Computed values

r2SCAN run on indium telluride chloride [C2/m, #12] finished: r2SCAN-calculated ε_inf = 5.73